- Al4SbAs3 (P-43m, #215): r2SCAN+rVV10 shifted to the HSE06 gap α_direct at λ = 589 nm 0.69 per μm, ideal solar cell efficiency η (thickness L = 0.5 μm, direct absorption) 17.4 %
- CoZr6Cl15 (Im-3m, #229): r2SCAN shifted to the HSE06 gap α_direct at λ = 589 nm 15 per μm, ideal solar cell efficiency η (thickness L = 0.5 μm, direct absorption) 25.1 %